compound & space group & functional & result \\
\hline
Cs2InYBr6 & No. 225 & DFT-PBE & unit cell volume (40 atoms) 1644 Å³; volume per atom 41.11 Å³ \\
BaCu2Te2 & No. 139 & revTPSS & unit-cell volume (10 atoms) 249.9 Å³ \\